First-principles data

Ir2HfIn in I4/mmm
functional: r2SCAN
net moment per formula unit: 0.00 μB

iron platinum arsenide FePtAs in P-62m
functional: PBE
remark: another spin order may be lower
net moment per formula unit: 2.77 μB